DFT results

NaRbTeF6 (P312, No. 149) by r2SCAN meta-GGA => 4p orbital population per Rb atom (occupied states) 6.0, normalized first moment of the occupied Rb 4p projected density of states about the VBM -8.66 eV, 5s orbital population per Te atom (occupied states) 1.8, normalized first moment of the occupied Te 5s projected density of states about the VBM -7.94 eV, 5p orbital population per Te atom (occupied states) 1.4, normalized first moment of the occupied Te 5p projected density of states about the VBM -5.84 eV
Cu4Ta5Ge4 (I4/m, No. 87) by r2SCAN meta-GGA => 4p orbital population per Ge atom (occupied states) 3.2, centre of gravity of the occupied Ge 4p states with respect to the Fermi energy -4.29 eV
KHg2MnCl8 (P-1) by r2SCAN+U+rVV10 => 3p orbital population per Cl atom (occupied states) 5.5, normalized first moment of the occupied Cl 3p projected density of states about the VBM -1.82 eV
Pd7AgAs2 (I4/mmm) by r2SCAN meta-GGA => 4d orbital population per Pd atom (occupied states) 9.3, centre of gravity of the occupied Pd 4d states with respect to the Fermi energy -2.99 eV, 4d orbital population per Ag atom (occupied states) 9.8, centre of gravity of the occupied Ag 4d states with respect to the Fermi energy -4.16 eV, 4s orbital population per As atom (occupied states) 1.6, centre of gravity of the occupied As 4s states with respect to the Fermi energy -12.38 eV
AgSn2(PO4)3 (R-3) by r2SCAN meta-GGA => 4d orbital population per Ag atom (occupied states) 10, normalized first moment of the occupied Ag 4d projected density of states about the VBM -0.98 eV, 5s orbital population per Sn atom (occupied states) 0.6, normalized first moment of the occupied Sn 5s projected density of states about the VBM -9.29 eV, 5p orbital population per Sn atom (occupied states) 0.9, normalized first moment of the occupied Sn 5p projected density of states about the VBM -6.69 eV
RuSbTe (Pmn21) by r2SCAN meta-GGA => 4d orbital population per Ru atom (occupied states) 7.6, centre of gravity of the occupied Ru 4d states with respect to the Fermi energy -2.19 eV, 5s orbital population per Sb atom (occupied states) 1.7, centre of gravity of the occupied Sb 5s states with respect to the Fermi energy -9.35 eV, 5p orbital population per Sb atom (occupied states) 3.1, centre of gravity of the occupied Sb 5p states with respect to the Fermi energy -3.16 eV
Zr3Ir6Si5 (Pmmn) by r2SCAN meta-GGA => 4d orbital population per Zr atom (occupied states) 3.0, centre of gravity of the occupied Zr 4d states with respect to the Fermi energy -2.86 eV, 5d orbital population per Ir atom (occupied states) 8.1, centre of gravity of the occupied Ir 5d states with respect to the Fermi energy -3.81 eV, 3p orbital population per Si atom (occupied states) 2.8, centre of gravity of the occupied Si 3p states with respect to the Fermi energy -4.62 eV
C15H13F (Cc, No. 9) by r2SCAN+rVV10 => 2p orbital population per C atom (occupied states) 2.9, normalized first moment of the occupied C 2p projected density of states about the VBM -4.64 eV, 1s orbital population per H atom (occupied states) 0.7, normalized first moment of the occupied H 1s projected density of states about the VBM -5.57 eV, 2p orbital population per F atom (occupied states) 5.3, normalized first moment of the occupied F 2p projected density of states about the VBM -5.90 eV
Cu5BaP3 (Cmcm, No. 63) by r2SCAN meta-GGA => 5p orbital population per Ba atom (occupied states) 6.0, centre of gravity of the occupied Ba 5p states with respect to the Fermi energy -13.34 eV, 3d orbital population per Cu atom (occupied states) 9.7, centre of gravity of the occupied Cu 3d states with respect to the Fermi energy -3.35 eV, 3p orbital population per P atom (occupied states) 4.3, centre of gravity of the occupied P 3p states with respect to the Fermi energy -3.90 eV
Rh2Ba6AsBr3 (C2/m, No. 12) by r2SCAN+rVV10 => 5p orbital population per Ba atom (occupied states) 6.0, normalized first moment of the occupied Ba 5p projected density of states about the VBM -13.08 eV, 4d orbital population per Rh atom (occupied states) 9.2, normalized first moment of the occupied Rh 4d projected density of states about the VBM -0.69 eV, 4s orbital population per As atom (occupied states) 1.8, normalized first moment of the occupied As 4s projected density of states about the VBM -8.63 eV
BePt2Nb (P4/mmm, No. 123) by r2SCAN meta-GGA => 4d orbital population per Nb atom (occupied states) 4.2, centre of gravity of the occupied Nb 4d states with respect to the Fermi energy -2.71 eV, 5d orbital population per Pt atom (occupied states) 8.8, centre of gravity of the occupied Pt 5d states with respect to the Fermi energy -4.28 eV
Al3IrLa3Si2 (P-62m, No. 189) by r2SCAN meta-GGA => 3p orbital population per Al atom (occupied states) 2.0, centre of gravity of the occupied Al 3p states with respect to the Fermi energy -3.23 eV, 3p orbital population per Si atom (occupied states) 2.9, centre of gravity of the occupied Si 3p states with respect to the Fermi energy -2.29 eV